Simulation summary

[DFT (r2SCAN)] Tc₃Ta gate on a-SiO₂ (remark: a learned potential made the glass): effective work function = 4.12 eV, work function of the parted electrode = 4.19 eV
[DFT (r2SCAN)] Fe₃Ge₂ [P-6m2, hexagonal]: shear modulus = 54 GPa
[DFT (r2SCAN)] ZnInON [Pmc21]: energy above hull = 51 meV/atom, cohesive energy = 3.69 eV/atom, density = 6.38 g/cm³
[HSE06 + spin-orbit coupling] calcium hexafluoroarsenate [P-4m2, tetragonal], electron carriers: Seebeck coefficient at 300 K (doping 1e+18 per cm³) = -462 μV/K, Seebeck coefficient at 300 K (doping 1e+19 per cm³) = -267 μV/K, Seebeck coefficient at 300 K (doping 1e+20 per cm³) = -102 μV/K, Seebeck coefficient at 300 K (doping 1e+21 per cm³) = -24 μV/K
[SevenNet-0 (machine-learned potential)] Rb2BaZn2S4 [C2/m]: bulk modulus = 25 GPa
[DFT (r2SCAN)] GaPd₅Sc [P4/mmm, tetragonal]: volume = 16.0 Å³/atom
[DFT (r2SCAN)] Fe₅NbTi₂B₂ [P4/mbm, tetragonal]: quadrupole coupling size (Nb) = 3.01 MHz, highest NQR line (Nb) = 0.501 MHz, field gradient Vzz (B) = -0.08 ×10²¹ V/m², field gradient's asymmetry (B) = 0.93, quadrupole coupling size (B) = 0.076 MHz, highest NQR line (B) = 0.043 MHz
[r²SCAN+rVV10] film of tetragonal Sr₃SiO₅(100) on orthorhombic Gd₃GaO₆(110): work of separation = 1.69 J/m², shortest distance across = 2.23 Å, interface dipole = -0.707 eV
[r²SCAN+rVV10] cotunnite-type europous chloride(001), Cl-terminated, with Eu, Cl and Cl beneath: tensile surface stress averaged over directions = 0.0 N/m
[r²SCAN+U] VTa₃Ba₄O₁₂ [Im-3m, cubic]: mean Bader basin volume (Ba) = 21.2 Å³, mean Bader basin volume (Ta) = 9.4 Å³, mean Bader basin volume (V) = 9.3 Å³, mean Bader basin volume (O) = 12.6 Å³
[DFT (r2SCAN)] V₂CoSe₄ [C2/m, monoclinic]: elastic constant (C46) = 5.2 GPa
[DFT-PBEsol] Zr2Ag2Ga3Sn [Fmmm]: volume = 18.0 Å³/atom